Within the study of adsorption in HSE06 (starting from r²SCAN's structures), the (101) surface of PdSn [Pnma] is found to have a ΔE_H* (HSE06) of -0.08 eV, a CO adsorption energy (HSE06) of -0.702 eV and a HSE06-calculated ΔE_H* − ΔE_CO* of 0.62 eV.